When TiMoSi2 (space group Pnma, orthorhombic) is calculated with r2SCAN, the net magnetic moment is 0.00 μB per formula unit. We ran PBEsol+SOC on FeIr3 (space group Pm-3m) and found that its net magnetic moment is 0.00 μB per formula unit. We ran vdW-DF2 on CoC2N2SeS (space group Cm, monoclinic) (remark: another spin order may be lower) and found that its net magnetic moment is 1.00 μB per formula unit. We ran r2SCAN on Sc2HfO5 (space group Cmcm, orthorhombic) and found that its net magnetic moment is 0.00 μB per formula unit. When Ca7AgV8O16 (space group C2, monoclinic) is calculated with r2SCAN (remark: the magnetic order is undecided), the net magnetic moment is 0.99 μB per formula unit. When LaNb2Ge2 (space group I4/mmm, tetragonal) is calculated with PBEsol, the net magnetic moment is 0.00 μB per formula unit. When Cs3Lu2Cl9 (space group R3m, rhombohedral) is calculated with PBE, the net magnetic moment is 0.00 μB per formula unit. When CaMnF6 (space group C2/m, monoclinic) is calculated with PBEsol (remark: other calculations of this phase find no net moment), the net magnetic moment is 3.00 μB per formula unit. We ran r2SCAN on Pr3Ni4As4 (space group Immm, orthorhombic) (remark: 4f moments left out) and found that its net magnetic moment is 0.00 μB per formula unit. When Ti3MoCo2 (space group P4/mmm, tetragonal) is calculated with r2SCAN, the net magnetic moment is 0.00 μB per formula unit. When Mo3Co (space group Pm-3n, cubic) is calculated with r2SCAN, the net magnetic moment is 2.16 μB per formula unit. When CaLa3V4O12 (space group P-42m, tetragonal) is calculated with r2SCAN, the net magnetic moment is 0.00 μB per formula unit. When Mn3PdNi4 (space group I4/mmm, tetragonal) is calculated with r2SCAN (remark: another spin order may be lower), the net magnetic moment is 13.39 μB per formula unit. We ran PBE on K2NaMoF6 (space group I4/m) and found that its net magnetic moment is 3.0 μB per formula unit. When Sc6ON2 (space group P-3m1) is calculated with r2SCAN, the net magnetic moment is 0.00 μB per formula unit. When Sr3ScP3 (space group R3c) is calculated with r2SCAN+rVV10, the net magnetic moment is 0.00 μB per formula unit.